{"compound": "CdHf₂Mo", "space_group": "P4/mmm", "method": "PET-MAD-S 1.6 (machine-learned potential)", "unit cell volume (Z = 1) [Å³]": 79.41}
{"compound": "Hf₅Cd", "space_group": "P4/mmm", "method": "DFT-PBEsol", "unit cell volume [Å³]": 127.3, "number of atoms in the cell": 6}
{"compound": "K4Ru2OCl10", "space_group": "I4/mmm", "method": "r2SCAN+rVV10", "unit cell volume (Z = 2) [Å³]": 837.4, "volume per atom [Å³]": 24.63}
{"compound": "Na₄OBr₂", "space_group": "I4/mmm", "method": "DFT-r2SCAN", "unit cell volume [Å³]": 298.6, "number of atoms in the cell": 14}
{"compound": "ScAl₄Sb₄P", "space_group": "I-4", "method": "DFT-PBEsol", "unit cell volume (20 atoms) [Å³]": 562.9}
{"compound": "Mo₃PtSSe₄Te₃", "space_group": "Pm", "method": "rev-vdW-DF2", "unit cell volume [Å³]": 270.5, "number of atoms in the cell": 12}
{"compound": "NaI", "space_group": "F-43m", "method": "PET-OMat-S (machine-learned potential)", "unit cell volume [Å³]": 368.1, "number of formula units Z": 4, "volume per atom [Å³]": 46.01}
{"compound": "Co5Al", "space_group": "P-62m", "method": "DFT-r2SCAN", "unit cell volume (Z = 1) [Å³]": 66.54, "volume per atom [Å³]": 11.09}